* TlBiCoF6 (space group P3): r2SCAN+U energy above the ground-state hull 72 meV atom⁻¹, crystallographic density Dx 6.45 g/cm3, formation energy with SOC -2.241 eV/atom